Calculated properties

LiAc$_2$NpS$_6$ (space group P2$_1$/c, no. 14) by r2SCAN -> electrons per atom (filled shells, Ac 6d) 1.7, electrons per atom (filled shells, Ac 5f) 0.5, band centre from the valence band top (filled shells, Ac 5f) -3.09 eV, electrons per atom (filled shells, Np 6d) 2.6, electrons per atom (filled shells, Np 5f) 3.9, band centre from the valence band top (filled shells, Np 5f) -0.92 eV
Pb$_3$Pa$_2$Se$_8$ (space group C2/m, no. 12) by r2SCAN+rVV10 -> electrons per atom (filled shells, Se 4p) 4.4, band centre from the valence band top (filled shells, Se 4p) -2.06 eV
Bi2MnBr8 (space group C2/m) by r2SCAN+U+rVV10 -> electrons per atom (filled shells, Bi 6s) 2.0, band centre from the valence band top (filled shells, Bi 6s) -9.98 eV, electrons per atom (filled shells, Bi 6p) 2.0, electrons per atom (filled shells, Mn 3d) 5.2, band centre from the valence band top (filled shells, Mn 3d) -3.27 eV, electrons per atom (filled shells, Br 4p) 5.4
SrZn$_2$AlSn (space group I4mm, no. 107) by r2SCAN -> electrons per atom (filled shells, Zn 3d) 10, band centre from the Fermi level (filled shells, Zn 3d) -7.54 eV, electrons per atom (filled shells, Al 3p) 3.1, band centre from the Fermi level (filled shells, Al 3p) -2.60 eV, electrons per atom (filled shells, Sn 5s) 1.6, band centre from the Fermi level (filled shells, Sn 5s) -7.62 eV
FeCr2Te4 (space group C2/m) by r2SCAN -> electrons per atom (filled shells, Fe 3d) 6.6, band centre from the Fermi level (filled shells, Fe 3d) -3.40 eV, electrons per atom (filled shells, Cr 3d) 4.9, band centre from the Fermi level (filled shells, Cr 3d) -2.50 eV, electrons per atom (filled shells, Te 5s) 1.8, band centre from the Fermi level (filled shells, Te 5s) -11.68 eV
VMnGa (space group P63/mmc) by r2SCAN -> electrons per atom (filled shells, Ga 4p) 2.8, band centre from the Fermi level (filled shells, Ga 4p) -3.28 eV
Co2P3O10 (space group C2/c) by r2SCAN+U -> electrons per atom (filled shells, Co 3d) 7.0, band centre from the valence band top (filled shells, Co 3d) -3.88 eV, electrons per atom (filled shells, P 3p) 1.1, band centre from the valence band top (filled shells, P 3p) -6.49 eV, electrons per atom (filled shells, O 2p) 5.1, band centre from the valence band top (filled shells, O 2p) -4.03 eV
Ba3MgNb2O9 (space group P-3m1) by r2SCAN -> electrons per atom (filled shells, Ba 5p) 5.9, band centre from the valence band top (filled shells, Ba 5p) -10.30 eV, electrons per atom (filled shells, Nb 4d) 2.6, band centre from the valence band top (filled shells, Nb 4d) -3.25 eV, electrons per atom (filled shells, O 2p) 5.1, band centre from the valence band top (filled shells, O 2p) -1.83 eV
Na$_2$RaSn (space group Pmmn, no. 59) by r2SCAN -> electrons per atom (filled shells, Sn 5s) 1.7, band centre from the Fermi level (filled shells, Sn 5s) -6.38 eV, electrons per atom (filled shells, Sn 5p) 4.2, band centre from the Fermi level (filled shells, Sn 5p) -0.94 eV
MoPt$_2$Si$_3$ (space group Pmc2$_1$, no. 26) by r2SCAN -> electrons per atom (filled shells, Mo 4d) 5.6, band centre from the Fermi level (filled shells, Mo 4d) -3.06 eV, electrons per atom (filled shells, Pt 5d) 8.9, band centre from the Fermi level (filled shells, Pt 5d) -4.75 eV, electrons per atom (filled shells, Si 3p) 2.7, band centre from the Fermi level (filled shells, Si 3p) -4.68 eV
K$_2$ZnZr$_2$F$_{12}$·6H$_2$O (space group P2$_1$/c, no. 14) by r2SCAN -> electrons per atom (filled shells, K 3p) 6.0, band centre from the valence band top (filled shells, K 3p) -10.17 eV, electrons per atom (filled shells, Zn 3d) 10, band centre from the valence band top (filled shells, Zn 3d) -3.05 eV, electrons per atom (filled shells, Zr 4d) 1.5, band centre from the valence band top (filled shells, Zr 4d) -3.71 eV
NaCu(SO4)F (space group C2/c) by r2SCAN+U -> electrons per atom (filled shells, Cu 3d) 9.1, band centre from the valence band top (filled shells, Cu 3d) -3.14 eV, electrons per atom (filled shells, S 3p) 1.2, band centre from the valence band top (filled shells, S 3p) -6.21 eV, electrons per atom (filled shells, O 2p) 4.9, band centre from the valence band top (filled shells, O 2p) -2.95 eV